DFT results

## La4Sn2O [I4/mmm]
r2SCAN+D3(BJ)-ATM results
volume of the unit cell: 413.9 Å³
number of formula units Z: 2
volume per atom: 29.56 Å³

## CsScV2O7 [R3m]
r2SCAN meta-GGA results
volume of the conventional unit cell (hexagonal axes, Z = 3): 599.6 Å³

## CsSrMnBr$_{5}$ [No. 15]
r2SCAN+U+rVV10 results
unit cell volume: 1246 Å³
number of atoms in the cell: 32
volume per atom: 38.94 Å³

## CuAgAl$_{2}$O$_{4}$ [No. 10]
DFT (PBEsol) results
conventional cell volume (8 atoms): 83.41 Å³
volume per atom: 10.43 Å³

## selenious anhydride (SeO$_{2}$) [No. 135]
RPBE results
cell volume: 486.5 Å³
number of atoms in the cell: 24

## Au$_{3}$SbS$_{3}$ [No. 161]
DFT (PBEsol) results
volume of the unit cell (hexagonal axes): 891.9 Å³
number of formula units Z: 6
volume per atom: 21.24 Å³

## Rb2AgFeCl6 [I4/m]
r2SCAN+rVV10 results
unit-cell volume (Z = 2): 509.0 Å³
volume per atom: 25.45 Å³

## Sr$_{2}$BiTaO$_{6}$ [No. 148]
optB88-vdW results
volume of the conventional unit cell (hexagonal axes, 30 atoms): 451.5 Å³

## HgZn3Ga4As4Te4 [Pm]
r2SCAN+rVV10 results
volume of the conventional unit cell: 413.1 Å³
number of formula units Z: 1
volume per atom: 25.82 Å³

## silicon(IV) oxide (SiO$_{2}$) [No. 122]
r2SCAN+D3(BJ) results
cell volume V: 173.7 Å³
number of formula units Z: 4
volume per atom: 14.47 Å³

## ScAlN$_{2}$ [No. 12]
PET-MAD-S 1.6 (machine-learned potential) results
conventional cell volume: 157.3 Å³
number of formula units Z: 4

## Sc$_{3}$GeO [No. 221]
DFT (PBEsol) results
conventional cell volume: 78.83 Å³
number of atoms in the cell: 5

## rock-salt SnP [Fm-3m]
PET-OMAD-S (machine-learned potential) results
volume of the unit cell: 167.3 Å³
number of formula units Z: 4

## LaRhGa$_{6}$ [No. 123]
r2SCAN meta-GGA results
cell volume V (8 atoms): 149.6 Å³

## 4H-barium manganese trioxide
PET-OMat-S (machine-learned potential) results
remark: not the ground state
conventional cell volume: 267.6 Å³
number of formula units Z: 4

## Cd$_{2}$Fe$_{3}$O$_{8}$ [No. 5]
r2SCAN+U results
unit-cell volume: 301.6 Å³
number of atoms in the cell: 26